First-principles data

Calculations on Tb10In3Sb3 (P-62m) with r2SCAN+rVV10 yield a unit cell volume (Z = 1) of 451.2 Å³ and a volume per atom of 28.20 Å³.
Calculations on In8TeSeS6 (Cm) with PET-OMAD-S (machine-learned potential) (remark: doubtful: it relaxed to a cell whose proportions differ from the given one's by over 8%) yield a cell volume V of 789.0 Å³ and a number of formula units Z of 2.
With GFN1-xTB (tight binding), we obtain for SnSi5 (I-4m2) a unit cell volume (Z = 2) of 280.8 Å³.
Calculations on Sb2S3 (C2/m) with PET-OMAD-S+D3(BJ) (machine-learned potential) yield a unit-cell volume of 436.2 Å³, a number of atoms in the cell of 20 and a volume per atom of 21.81 Å³.
With r2SCAN meta-GGA, we obtain for Tb2AgZn (P4/mmm) a unit cell volume (4 atoms) of 92.52 Å³ and a volume per atom of 23.13 Å³.
Calculations on Zn2SSe (P-4m2) with PET-OMat-S (machine-learned potential) yield a unit cell volume of 87.46 Å³ and a number of formula units Z of 1.
With GGA-PBE, we obtain for B2 NiAl a volume of the unit cell (Z = 1) of 24.24 Å³ and a volume per atom of 12.12 Å³.
With GGA-PBEsol, we obtain for MoW3O6 (R3) a unit cell volume (hexagonal axes) of 314.5 Å³ and a number of formula units Z of 3.
Calculations on Ba2La2O2SeS2 (C2/m) with SevenNet-0 (machine-learned potential) yield a unit cell volume of 496.1 Å³ and a number of formula units Z of 2.
With GGA-PBEsol, we obtain for Zn2Sn2As2PSb (P1) a cell volume V (8 atoms) of 205.7 Å³.
With GGA-PBEsol, we obtain for Ge2Sn2Se3Te (P4mm) a volume of the unit cell of 202.2 Å³ and a number of formula units Z of 1.
Calculations on La2Ti2O7 (C2/m) with r2SCAN meta-GGA yield a unit cell volume (Z = 2) of 363.2 Å³.
With PET-MAD-S 1.6 (machine-learned potential), we obtain for Zr2MoN3 (P-3m1) a volume of the unit cell (Z = 1) of 68.73 Å³ and a volume per atom of 11.45 Å³.
Calculations on spinel MgRh2O4 (Fd-3m) with GGA-PBE yield a unit-cell volume of 649.0 Å³ and a number of formula units Z of 8.
Calculations on Ta2O5 (Cmmm) with GGA-PBE yield a unit cell volume of 197.4 Å³ and a number of atoms in the cell of 14.
With GGA-PBEsol, we obtain for La2SbO2 (I4/mmm) a unit cell volume of 222.3 Å³ and a number of formula units Z of 2.
With r2SCAN+D3(BJ)-ATM, we obtain for Na2HgSiS3Se (Cm) a cell volume V of 366.0 Å³ and a number of atoms in the cell of 16.
With GGA-PBEsol, we obtain for SrZn2As2 (P-3m1) a unit-cell volume of 109.3 Å³ and a number of atoms in the cell of 5.
Calculations on Pt3Ni2Ag (P4/mmm) with r2SCAN meta-GGA (remark: doubtful) yield a cell volume V (6 atoms) of 84.92 Å³ and a volume per atom of 14.15 Å³.
With r2SCAN meta-GGA, we obtain for CsI2Cl (R-3m) a volume of the conventional unit cell (hexagonal axes, Z = 3) of 540.5 Å³.
Calculations on Rh3O4 (Fd-3m) with PET-OMat-S (machine-learned potential) yield a unit-cell volume (56 atoms) of 669.4 Å³.
With r2SCAN meta-GGA, we obtain for Sc4Nb4F27 (I4/mmm) a cell volume (70 atoms) of 1068 Å³.
Calculations on MgAg2SiS4 (I-42m) with r2SCAN meta-GGA yield a unit cell volume (Z = 2) of 347.0 Å³.
Calculations on HgAlS2 (P2_1/c) with r2SCAN+rVV10 yield a volume of the unit cell (16 atoms) of 362.7 Å³.